Calculated properties

formula & symmetry & theory & bulk over shear modulus & longitudinal sound speed [km/s] & transverse sound speed [km/s] & mean sound speed [km/s] & Debye temperature [K] & minimum lattice thermal conductivity [W/(m K)] \\
\hline
Ba2V4Te3O18 & C2/c & DFT-r2SCAN & 1.60 & 3.78 & 2.21 & 2.45 & 294 & 0.74 \\